crystal  symmetry  theory  remark  formation energy [eV/atom]
Mn2Ge  P-62m  SCAN+rVV10  doubtful: it includes the strain energy of another functional's geometry  -0.2